Crystal & Space group & Theory & Result \\
\hline
AgScSe₂(10-10)/Au₂O₃(100) junction & - & r2SCAN+rVV10 & work of separation per unit area 2.60 J/m2; minimum interfacial distance 1.82 Å; dipole potential step across the interface -0.52 eV \\
Bi₂CmO₄I & No. 123 & r2SCAN meta-GGA & me* 0.24 m₀ \\